galenobismutite (PbBi2S4) by r2SCAN+rVV10 => volume of the unit cell (28 atoms) 700.0 Å³
Sb4Te4SeS3 [P1, #1] by PET-OMAD-S+D3(BJ) (machine-learned potential) => volume of the unit cell (12 atoms) 306.9 Å³
Pt6Ge2Si [P-6, #174] by PET-OMat-S (machine-learned potential) => unit cell volume 140.3 Å³, number of formula units Z 1, volume per atom 15.59 Å³
Ru2FeTa [Fm-3m, #225] by r²SCAN => conventional cell volume (16 atoms) 232.4 Å³
Nb2OC [Imm2, #44] by SevenNet-0 (machine-learned potential) => volume of the conventional unit cell (8 atoms) 91.91 Å³
Na2AcCmPo4 [R-3m, #166] by r²SCAN => unit cell volume (hexagonal axes, 24 atoms) 898.3 Å³
ThCd3 [P63/mmc, #194] by r²SCAN => cell volume V 198.8 Å³, number of formula units Z 2
Na3ReO4 [I-42m, #121] by LDA => cell volume V (Z = 2) 212.6 Å³
Zr4TaC4 [I4/m, #87] by r²SCAN => unit cell volume 252.5 Å³, number of formula units Z 2
Ca2PbCl6 [P-6] by r²SCAN => volume of the unit cell (Z = 1) 211.0 Å³, volume per atom 23.44 Å³
Mg6ZrO8 [Fm-3m, #225] by HSE06 => volume of the unit cell (Z = 4) 630.0 Å³
HfZrCN [Pmn21, #31] by r2SCAN+D3(BJ) => cell volume V 102.1 Å³, number of atoms in the cell 8, volume per atom 12.76 Å³
MgTi3O6 [Ia-3, #206] by r²SCAN => conventional cell volume 839.2 Å³, number of atoms in the cell 80
Na2PbSe2 [P-3m1, #164] by PET-OMAD-S (machine-learned potential) => volume of the conventional unit cell (Z = 1) 134.7 Å³
TiAs [P-6m2] by LDA => cell volume V (2 atoms) 33.11 Å³
Sc3Rh3Fe2CoCd3 [Imm2, #44] by PET-OMat-S (machine-learned potential) => unit cell volume (24 atoms) 395.1 Å³
Rb4PdPtCl8 [I4/mmm, #139] by PET-MAD-S 1.6 (machine-learned potential) => unit-cell volume 901.6 Å³, number of atoms in the cell 28
Ge6SSe4Te [Cm, #8] by HSE06 => unit cell volume (24 atoms) 568.6 Å³
SrCuBi [I41md, #109] by r²SCAN => volume of the conventional unit cell (12 atoms) 336.4 Å³, volume per atom 28.03 Å³
PdNiGe [P63/mmc, #194] by PBEsol => volume of the unit cell (6 atoms) 78.02 Å³
Mg5AgIn2Ga2 [P4/mbm, #127] by r²SCAN => cell volume V 427.2 Å³, number of atoms in the cell 20
Pt3ZnO6 [Cmmm, #65] by r²SCAN => volume of the unit cell 225.9 Å³, number of atoms in the cell 20, volume per atom 11.29 Å³
Bi24ZrSb7Te48 [Cm, #8] by r2SCAN+rVV10 => unit-cell volume 5630 Å³, number of atoms in the cell 160
hexagonal Gd2O3 [P-3m1] by r²SCAN => cell volume (Z = 1) 70.98 Å³
IrB [P-6m2, #187] by r2SCAN+rVV10 => unit cell volume (Z = 1) 21.38 Å³
NbSe2 [C2/m] by optB86b-vdW => unit cell volume 129.8 Å³, number of formula units Z 2
SmCrO3 [Pnma] by PBE+D3 => unit cell volume (20 atoms) 225.2 Å³
Ga7P3Sb4 [R3m, #160] by PET-OMat-S (machine-learned potential) => volume of the conventional unit cell (hexagonal axes, 42 atoms) 1091 Å³, volume per atom 25.98 Å³
CaSbF6 [R-3, #148] by PBEsol => volume of the unit cell (hexagonal axes) 465.3 Å³, number of atoms in the cell 24, volume per atom 19.39 Å³
PdTe2 [Pa-3, #205] by PBEsol => unit cell volume 284.3 Å³, number of formula units Z 4, volume per atom 23.69 Å³
monoclinic SrAl2O4 by rigid-ion Morse (force field) => cell volume (Z = 4) 371.4 Å³
CoTe5 [P2/m] by r²SCAN (remark: doubtful) => unit-cell volume 180.2 Å³, number of formula units Z 1